First-principles data

compound, symmetry, theory, remark, high-frequency edge of the phonon DOS [cm^-1]
Cu2SnTe3, Imm2, r2SCAN+rVV10, "may be too low, without LO-TO splitting", 192